Computed values

At the GFN1-xTB (tight binding) level, SnSi7 (Pmm2) shows a volume of the conventional unit cell (8 atoms) of 183.5 Å³.

According to r²SCAN, triclinic MgAl2Si3O10 (P-1) has a cell volume (Z = 2) of 296.6 Å³.

At the Tersoff (force field) level, trigonal Si7Ge9 (P3m1) shows a conventional cell volume (16 atoms) of 343.0 Å³.

At the r2SCAN+rVV10 level, hexagonal RbGe3NbO9 (P-6c2) shows a cell volume V of 436.5 Å³, a number of atoms in the cell of 28 and a volume per atom of 15.59 Å³.

According to r²SCAN, cubic Cs2AuI (Fm-3m) has a volume of the unit cell (16 atoms) of 716.6 Å³ and a volume per atom of 44.78 Å³.

At the PET-OMAD-S (machine-learned potential) level, Pb4CdSTe4 (R3m) shows a unit cell volume (hexagonal axes, 30 atoms) of 912.9 Å³ and a volume per atom of 30.43 Å³.

At the PBE level, tetragonal IrO2 (P42/mnm) shows a cell volume V of 64.97 Å³ and a number of atoms in the cell of 6.

According to PBEsol, trigonal Hg3Mg3SeS5 (P31m) has a unit-cell volume (12 atoms) of 294.6 Å³ and a volume per atom of 24.55 Å³.

According to HSE06, cubic Li3NbS4 (P-43m) has a conventional cell volume of 225.0 Å³ and a number of formula units Z of 1.

According to PBE, orthorhombic MoFeSi (Cmcm) has a volume of the unit cell of 298.8 Å³ and a number of atoms in the cell of 24.

At the PBE+D3(BJ) level, rhombohedral BiSbS3 (R3m) shows a conventional cell volume (hexagonal axes) of 368.6 Å³ and a number of atoms in the cell of 15.

At the PBEsol level, fcc Ag shows a unit-cell volume of 66.49 Å³ and a number of atoms in the cell of 4.

According to r²SCAN, monoclinic Ta21Se4S3 (Cm) has a cell volume V (Z = 2) of 1054 Å³.

According to BLYP, tetragonal LaCo6As2 (P4/mmm) has a conventional cell volume (9 atoms) of 141.4 Å³ and a volume per atom of 15.71 Å³.

According to r²SCAN, tetragonal Nb5W4 (I4/mmm) has a unit cell volume of 305.1 Å³, a number of formula units Z of 2 and a volume per atom of 16.95 Å³.

At the r²SCAN level, Ba8RhPt2Sn (Cmmm) shows a unit-cell volume of 1112 Å³ and a number of atoms in the cell of 24.

According to BKS (force field), α-quartz SiO2 has a volume of the conventional unit cell (Z = 3) of 114.5 Å³ and a volume per atom of 12.72 Å³.

According to GAM, AgRh2CoAl4 (R-3m) has a volume of the unit cell (hexagonal axes) of 331.8 Å³ and a number of atoms in the cell of 24.

According to r2SCANh, orthorhombic SrSnAs2 (Fdd2) has a unit-cell volume (32 atoms) of 956.8 Å³.

According to r2SCAN+D4, stannite-type Cu2CoSnS4 has a conventional cell volume of 305.8 Å³, a number of formula units Z of 2 and a volume per atom of 19.11 Å³.

At the LDA level, monoclinic NiAs2 (C2/c) shows a unit cell volume (12 atoms) of 200.1 Å³.

At the PBEsol level, monoclinic La3Y3Bi3TeSe2 (Cm) shows a conventional cell volume (Z = 2) of 712.9 Å³.

At the r²SCAN level, orthorhombic CsZnVO4 (Pna21) shows a cell volume of 513.2 Å³ and a number of atoms in the cell of 28.

At the r²SCAN level, alpha-BaHfP2O8 shows a cell volume V (Z = 2) of 355.3 Å³.

At the PBEsol level, cubic EuCl2 shows a unit-cell volume (Z = 4) of 317.5 Å³ and a volume per atom of 26.46 Å³.

According to PBEsol, orthorhombic Ni2PtAl5 (Imm2) has a unit-cell volume (Z = 2) of 213.4 Å³ and a volume per atom of 13.33 Å³.

At the HSE06 level, tetragonal CaRuGa2 (P4/mmm) shows a unit cell volume of 71.43 Å³ and a number of formula units Z of 1.

According to PBE, monoclinic Nb3Co3Ni5 (Cm) has a cell volume (22 atoms) of 275.4 Å³.

According to PBEsol, orthorhombic ZrTiGe2 (Pmmn) has a conventional cell volume of 137.7 Å³ and a number of formula units Z of 2.

At the r2SCAN+rVV10 level, BiCdO2I (P4/nmm) shows a unit cell volume of 211.2 Å³ and a number of formula units Z of 2.

At the r²SCAN level, trigonal PbCdSnS3 (P3m1) shows a cell volume V of 142.8 Å³ and a number of formula units Z of 1.

At the PET-OMat-S (machine-learned potential) level, rhombohedral HfNbCN (R3m) shows a cell volume V (hexagonal axes, 24 atoms) of 279.6 Å³.